First-principles data

Rb24Pb7AsF48 (P1); r²SCAN; density: 4.64 g/cm3; energy relative to competing phases: 54 meV per atom; atomization energy per atom: 3.72 eV atom⁻¹
Sc6O(10-10) surface (#162), outermost layer 2 Sc, subsurface Sc2O; r²SCAN; surface energy per unit area: 1.37 J/m^2
YMg2Pd5 (I4/mmm); r²SCAN; small-sphere absorption in water over the 400–700 nm range: 16 μm²/μm³; small-sphere absorption in water over the 700–1350 nm range: 7.2 μm²/μm³
Cu2ZnAl (#25); r²SCAN; Cu 3d electron count per atom (filled states): 9.8; band center ε_3d − EF of occupied Cu states: -3.74 eV; Zn 3d electron count per atom (filled states): 10; band center ε_3d − EF of occupied Zn states: -7.90 eV; Al 3p electron count per atom (filled states): 2.9; band center ε_3p − EF of occupied Al states: -4.27 eV
Ba3Sr13 (#38); r²SCAN; C11: 12.9 GPa; C12: 9.7 GPa; C13: 9.1 GPa; C22: 23.1 GPa; C23: 0.0 GPa; C33: 23.8 GPa
Er7FeI12 (#148); r2SCAN+rVV10; C11: 45.2 GPa; C12: 12.8 GPa; C13: 11.8 GPa; C33: 44.7 GPa; C44: 13.9 GPa; C14: 1.9 GPa
Li4Mn4CN2S(100) surface (#30); r²SCAN; surface energy per unit area: 0.57 J/m^2
HfPtPdCu (#119), under biaxial strain of +2.4% in the (001) plane; PBEsol; cell volume per atom: 15.4 Å³ per atom